Calculated properties

* LiAsN$_2$ (space group No. 122): r2SCAN shear modulus 72 GPa, Young's modulus 177 GPa